DFT results

| Formula | Space group | Method | p-type Fermi-level pinning energy above the valence-band maximum [eV] | n-type doping limit below the conduction band minimum [eV] |
|---|---|---|---|---|
| KCuTe | P6₃/mmc, no. 194 | the study of doping limits (r2SCAN+rVV10, against HSE06's band edges) | -1.38 | 1.29 |
| chalcopyrite zinc tin phosphide | I4̄2d, no. 122 | the study of doping limits (r2SCAN+rVV10, against HSE06's band edges) | -0.03 | 0.25 |
| rock-salt MgS | Fm-3m | the study of doping limits (r2SCAN+rVV10, against HSE06's band edges) | -0.12 | 0.05 |
| wurtzite copper(I) hydride | - | the study of doping limits (r2SCAN, against HSE06's band edges) | -0.76 | 0.74 |